Task: estimate the r2SCAN + spin-orbit coupling result for electrons in orthorhombic Ba₃GeO₄ [Pmn2₁, no. 31].
Answer: thermoelectric power at 600 K and a carrier density of 1e+18 cm⁻³ -701 μV K⁻¹, thermoelectric power at 600 K and a carrier density of 1e+19 cm⁻³ -503 μV K⁻¹, thermoelectric power at 600 K and a carrier density of 1e+20 cm⁻³ -309 μV K⁻¹ and thermoelectric power at 600 K and a carrier density of 1e+21 cm⁻³ -141 μV K⁻¹

Q: What does HSE06 + spin-orbit coupling give for electrons in monoclinic Ba₂Si₃O₈ [P2₁, no. 4]?
A: The thermoelectric power at 600 K and a carrier density of 1e+18 cm⁻³ is -485 μV K⁻¹, the thermoelectric power at 600 K and a carrier density of 1e+19 cm⁻³ is -290 μV K⁻¹ and the thermoelectric power at 600 K and a carrier density of 1e+20 cm⁻³ is -117 μV K⁻¹.

Q: What does r2SCAN + spin-orbit coupling give for electrons in trigonal BaGaSnH [P3m1, no. 156] (remark: The undoped crystal's own electrons and holes change the coefficient by 10 μV/K or more up to 10¹⁸ per cm³ at 900 K, and the second set's often at heavier doping and lower temperature too. Those values hang on the gap, and on giving electrons and holes the same relaxation time. r2SCAN usually makes a gap too narrow. HSE06 gives these bands a gap of 0.69 eV)?
A: The thermoelectric power at 600 K and a carrier density of 1e+18 cm⁻³ is -379 μV K⁻¹, the thermoelectric power at 600 K and a carrier density of 1e+19 cm⁻³ is -250 μV K⁻¹, the thermoelectric power at 600 K and a carrier density of 1e+20 cm⁻³ is -175 μV K⁻¹ and the thermoelectric power at 600 K and a carrier density of 1e+21 cm⁻³ is -66 μV K⁻¹.

Task: estimate the HSE06 + spin-orbit coupling result for holes in orthorhombic Cs₂S₃ [Cmc2₁, no. 36] (remark: The holes are so heavy that they may hop rather than move in bands, which the calculation assumes).
Answer: thermoelectric power at 600 K and a carrier density of 1e+18 cm⁻³ 768 μV K⁻¹, thermoelectric power at 600 K and a carrier density of 1e+19 cm⁻³ 569 μV K⁻¹, thermoelectric power at 600 K and a carrier density of 1e+20 cm⁻³ 371 μV K⁻¹ and thermoelectric power at 600 K and a carrier density of 1e+21 cm⁻³ 172 μV K⁻¹